First-principles data

[r²SCAN+rVV10] HfPtCuIn in F-43m, no. 216: unit-cell volume (16 atoms) = 268.7 Å³, volume per atom = 16.79 Å³